crystal, symmetry, theory, ρ × λ (worst axis) [×10⁻¹⁶ Ω m²]
AlMn2CrC, P4/mmm, DFT-r2SCAN, 22.8
Hf4BSe5, C2/m, DFT-r2SCAN, 62.3
Pt5Ni5W2, C2/m, DFT-r2SCAN, 21.8
Bi2Rh2Ba, P2_1/m, r²SCAN+rVV10, 52.9